Simulation summary

tetragonal RaSr4Ti5O15 [#123] was studied in r²SCAN, where its energy above the convex hull equals 9 meV/atom, its atomization energy per atom equals 6.40 eV per atom, its ρ equals 5.75 g/cm³ and its SOC-corrected formation energy equals -3.412 eV per atom.
MgAu6Sn [P4/mmm] was studied in r²SCAN, where its Drude plasma energy ħΩ_p equals 6.64 eV, its rms electron group velocity at EF equals 9.81 ×10⁵ m/s, its interconnect figure of merit ρλ equals 11.4 ×10⁻¹⁶ Ω m², its lowest plasma frequency ωp equals 6.35 eV, its largest intraband plasma frequency equals 6.77 eV and its product of resistivity and electron mean free path along the most favourable axis equals 10.9 ×10⁻¹⁶ Ω m².
Within r2SCAN+rVV10 and r2SCAN, Mg2In2SeS4 [P-3m1] is found to have an electron Fröhlich parameter αe of 0.877, a polaron binding energy E_pol (electron) of 27 meV, a polaronic electron mass of 0.23 m0 and an averaged LO-phonon energy ELO of 30 meV.
CrV2MoO6 [R3] (at 600 K) was studied in r2SCAN+U, where its 50% quantile of the κL-weighted phonon frequency distribution equals 91 cm^-1 and its 90% quantile of the κL-weighted phonon frequency distribution equals 229 cm^-1.
Within r2SCAN+rVV10, P212121 KAs(010) on R3m InGaZnO4(11-20) is found to have a work of separation per unit area of 0.58 J m⁻², a shortest nearest-neighbor distance across the interface of 2.52 angstrom and an interface dipole (ID) of -1.83 eV.
monoclinic Pt2Ge2TeS [#4] was studied in HSE06 (remark: doubtful: it includes the strain energy of another functional's geometry), where its PtGeTe–PtGeS mixing energy (P213 endmembers as reference) equals 66.80 meV/atom.
Within r2SCAN+rVV10, Rb2PdPt2S4 [Fmmm] is found to have a calculated VBM–CBM gap of 1.0 eV.
Co2Sn3S3 [R-3] was studied in r²SCAN, where its mn* parallel to the (001) plane equals 2.2 m0 and its electron effective mass along [001] equals 1.3 m0.
In experiments on HfO2 (phase not stated) at ambient pressure, the thermal conductivity is 1.67 W/(m K) (311 K) and the thermal conductivity is 1.14 W/(m K) (298 to 698 K). Within r²SCAN, tetragonal HfO2 [#137] (at 2.5 GPa) is found to have a minimum optical phonon frequency ω_min at the Γ point (imaginary modes negative) of 85.66 cm^-1, an isotropic average of the lattice thermal conductivity tensor at 300 K of 5.091 W m-1 K-1, an in-plane (⊥ c) lattice thermal conductivity at 300 K of 5.452 W m-1 K-1, a κph ∥ c at 300 K of 4.368 W m-1 K-1 and an average κL at 300 K (isotopically pure) of 5.096 W m-1 K-1.
Within PET-OMat-S (machine-learned potential), orthorhombic Mg2CdZn2Te5 [#44] is found to have a minimum optical phonon frequency ω_min at the Γ point (imaginary modes negative) of 31.74 cm^-1, an isotropic average of the lattice thermal conductivity tensor at 300 K of 5.345 W m-1 K-1 and an average κL at 300 K (isotopically pure) of 5.476 W m-1 K-1.
Within r2SCAN with HSE06 band edges, the O_i defect in triclinic CeHf3O8 [#2] is found to have a (+2/+1) level's depth below the conduction band minimum of 3.38 eV, a (+1/0) level relative to the valence band maximum of 0.76 eV, a (+1/0) level's depth below the conduction band minimum of 3.17 eV, a (0/−2) level relative to the valence band maximum of 2.13 eV and a (0/−2) level's depth below the conduction band minimum of 1.79 eV.
trigonal TiVAt6 [#162] was studied in HSE06, where its calculated VBM–CBM gap equals 1.2 eV.
Within r²SCAN, Mn3GaVSe8 [R3m] (at 300 K) is found to have a 50% quantile of the κL-weighted phonon frequency distribution of 29 cm^-1 and a 90% quantile of the κL-weighted phonon frequency distribution of 63 cm^-1.
Electrons in C3H9Li2NO7S [P-1] was studied in HSE06 with spin–orbit coupling (remark: The electrons are so heavy that they may hop rather than move in bands, which the calculation assumes), where its thermopower S with 1e+18 carriers/cm³ at 600 K equals -732 uV/K, its thermopower S with 1e+19 carriers/cm³ at 600 K equals -534 uV/K, its thermopower S with 1e+20 carriers/cm³ at 600 K equals -334 uV/K and its thermopower S with 1e+21 carriers/cm³ at 600 K equals -125 uV/K.
Within r2SCAN+rVV10 with HSE06 band edges, a film of Mg3P2(110) on InP(110) is found to have a band offset VBM(Mg3P2) − VBM(InP) of -0.48 eV and a band offset CBM(Mg3P2) − CBM(InP) of 0.37 eV.
orthorhombic TaMoIrRh [#47] (on the lattice of WMoIrRh) was studied in HSE06, where its bulk modulus K equals 351 GPa.
A film with its surfaces parallel to the (0001) planes of Fe2Al (about 10 Å thick ({111} on the underlying cubic axes), with Co for the outermost Fe) was studied in PBEsol, where its electronic DOS in a window of about ±0.2 eV centered on the Fermi energy equals 0.899 states/eV per atom, its spin polarization P close to the Fermi level equals -50.99 % and its largest local magnetic moment (spin contribution) equals 2.151 Bohr magnetons.
Within r2SCAN+rVV10, orthorhombic AuInZrTe3 [#63] is found to have a reflectivity for light of wavelength 450 nm of 48 %, a reflectivity for light of wavelength 550 nm of 48 %, a reflectivity for light of wavelength 633 nm of 50 % and a reflectivity for light of wavelength 650 nm of 50 %.
S vacancy in CdZnS2 [Pmc21] (site 2a at 0 0.18 0.39) was studied in r2SCAN with HSE06 band edges (remark: further charges may be stable), where its zero-phonon transition energy for hole capture by the q = +1 defect equals 1.59 eV, its structural relaxation energy after a defect of charge +1 captures a hole equals 1.32 eV, its mean phonon energy ħω for hole capture at q = +1 equals 12 meV, its S (Huang–Rhys, lower bound) for h⁺ capture at q = +1 equals 106.9 and its classical activation energy for non-radiative capture of a hole by the defect with charge +1 equals 0.01 eV.
monoclinic ordered AgTe0.5S0.5 [#4] was studied in r²SCAN, where its average Ag Bader charge equals 0.25 e, its average Te Bader charge equals 0.14 e and its average S Bader charge equals -0.64 e.
tetragonal FeRh2Ir5 [#139] was studied in r²SCAN, where its resistivity–mean free path product along the worst axis equals 11.1 ×10⁻¹⁶ Ω m².
tetragonal YNbGe [#129] was studied in r2SCAN+rVV10, where its ρ equals 6.69 g/cm³, its formation energy ΔEcp relative to the most competing phases equals -35 meV/atom, its atomization energy per atom equals 5.83 eV per atom and its DOS at the Fermi level equals 0.33 per eV per atom.
Within r²SCAN, cubic MnNiPtCu [#216] is found to have a ρ of 11.9 g/cm³.
rhombohedral NiZn5 [#155] was studied in HSE06, where its ΔEf equals -0.1 eV per atom.
Within r2SCAN+rVV10, monoclinic Nd2(XeF2)5(AsF6)6 [#12] is found to have a shear elastic modulus of 6.5 GPa, a modulus of elasticity in tension of 17.3 GPa, a Poisson ratio (ν) of 0.33, a ρ of 3.90 g/cm³, a bulk modulus under hydrostatic loading of 17.1 GPa and an elastic anisotropy index Aᵁ of 1.3.
Within r²SCAN, cubic NiGa [#198] is found to have a ρ of 8.72 g/cm³, a formation energy ΔEcp relative to the most competing phases of 7 meV/atom, an atomization energy per atom of 4.14 eV per atom and a DOS at the Fermi level of 0.34 per eV per atom.
The Cd_Au defect in tetragonal TiAu4Zn3 [#123] (1 in 16) was studied in v2-sregTM, where its electronic DOS in a window of about ±0.4 eV centered on the Fermi energy equals 0.506 states/eV per atom.
Within r2SCAN with HSE06 band edges, the Co_Cu defect in orthorhombic Cu2CdGeSe4 [#31] is found to have a zero-phonon transition energy for hole capture by the q = 0 defect of 0.75 eV, a structural relaxation energy after a defect of charge 0 captures a hole of 0.14 eV, a mean phonon energy ħω for hole capture at q = 0 of 17 meV, a S (Huang–Rhys, lower bound) for h⁺ capture at q = 0 of 8.1, a classical activation energy for non-radiative capture of a hole by the defect with charge 0 of 0.69 eV and an emission peak energy for radiative hole capture in charge state 0 of 0.61 eV.
chalcopyrite AgAlSe2 [#122] was studied in r2SCAN shifted to the HSE06 gap, where its calculated energy difference ΔE (absorption onset minus band gap) equals 0.19 eV, its photon energy at which the direct absorption coefficient reaches 10 μm⁻¹ equals 3.74 eV, its α_dir(589 nm) equals 0.00 per μm and its ideal PCE at 0.5 μm absorber thickness (direct transitions only) equals 12.8 %.
monoclinic Ca4PdAg [#15] was studied in r²SCAN, where its shortest Ca–Pd bond length equals 2.95 angstrom and its shortest Ca–Ag bond length equals 3.09 angstrom.
Within r²SCAN, YCuTe2 [C2/m] is found to have an electron effective mass m* of 0.50 m0.
Within r2SCAN+rVV10, triclinic C16H12N2O5 [#2] is found to have a number of 2p electrons per nitrogen atom in filled states of 2.7 and an occupied N 2p band centre relative to the VBM of -7.15 eV.